Calculated properties

Within DFT-r2SCAN, pyrite-type palladium(II) fluoride is found to have a mean phonon frequency (Pd) of 163 cm-1 and a mean phonon frequency (F) of 284 cm-1.